First-principles data

AgInGeS4 (I-4, No. 82) was studied in r²SCAN and r²SCAN+rVV10 (remark: signs depend on the cell's orientation), where its ionic part of the EO coefficient r41 equals 2.69 pm/V, its ionic part of the EO coefficient r63 equals 1.03 pm/V, its ionic part of the EO coefficient r51 equals 0.18 pm/V and its ionic part of the EO coefficient r13 equals 0.34 pm/V. Ag4HfTe4 (I-42m, No. 121) was studied in r²SCAN and r²SCAN+rVV10 (remark: signs depend on the cell's orientation), where its ionic part of the EO coefficient r41 equals 1.62 pm/V and its ionic part of the EO coefficient r63 equals 1.17 pm/V. ordered Hg0.5Zn0.5S (P-4m2, No. 115) was studied in r2SCAN (remark: signs depend on the cell's orientation), where its ionic part of the EO coefficient r51 equals 8.11 pm/V and its ionic part of the EO coefficient r13 equals 1.58 pm/V. Within r²SCAN and r²SCAN+rVV10, NH4NaPO3F·H2O (Pc) (remark: signs depend on the cell's orientation) is found to have an ionic part of the EO coefficient r42 of -0.96 pm/V, an ionic part of the EO coefficient r33 of 0.82 pm/V, an ionic part of the EO coefficient r23 of -0.86 pm/V, an ionic part of the EO coefficient r11 of -0.36 pm/V, an ionic part of the EO coefficient r31 of -0.70 pm/V and an ionic part of the EO coefficient r21 of 0.47 pm/V. Within r2SCAN, BaGa2GeS6 (P1, No. 1) (remark: signs depend on the cell's orientation) is found to have an ionic part of the EO coefficient r11 of 0.73 pm/V, an ionic part of the EO coefficient r33 of 1.56 pm/V, an ionic part of the EO coefficient r22 of 0.88 pm/V, an ionic part of the EO coefficient r43 of -0.63 pm/V, an ionic part of the EO coefficient r21 of -0.94 pm/V and an ionic part of the EO coefficient r12 of 0.82 pm/V. Within r2SCAN, BaSrNF (R3m) (remark: signs depend on the cell's orientation) is found to have an ionic part of the EO coefficient r22 of 5.02 pm/V, an ionic part of the EO coefficient r13 of 4.65 pm/V, an ionic part of the EO coefficient r51 of 1.81 pm/V and an ionic part of the EO coefficient r33 of -1.48 pm/V. Within r2SCAN, Ba2ScO3F (I4mm, No. 107) (remark: signs depend on the cell's orientation) is found to have an ionic part of the EO coefficient r33 of -2.96 pm/V, an ionic part of the EO coefficient r51 of -1.65 pm/V and an ionic part of the EO coefficient r13 of -0.96 pm/V. Within r²SCAN and r²SCAN+rVV10, Ca3GeSe4 (Pmm2, No. 25) (remark: signs depend on the cell's orientation) is found to have an ionic part of the EO coefficient r51 of 92.7 pm/V, an ionic part of the EO coefficient r33 of 8.15 pm/V, an ionic part of the EO coefficient r13 of 1.06 pm/V, an ionic part of the EO coefficient r42 of 2.91 pm/V and an ionic part of the EO coefficient r23 of 0.20 pm/V.